Task: estimate the r2SCAN result for Ba₃Ga₄Ge₂ [C2/m, #12] (+1.5% biaxial strain in the (001) plane).
Answer: strain normal to the (001) plane -0.711 %

Task: estimate the PBEsol result for tungstic oxide [P4̄2₁m, #113] (+0.75% biaxial strain in the (001) plane).
Answer: strain normal to the (001) plane -1.070 %